DFT results

1. Bi2ClGdO4 (P4/mmm): r2SCAN in-plane (ab) electron effective mass 0.25 m_0, electron m* (∥ c) 0.49 m_0
2. AlB5N4P2 (P-6m2): HSE06 calculated lowest direct bandgap 1.662 eV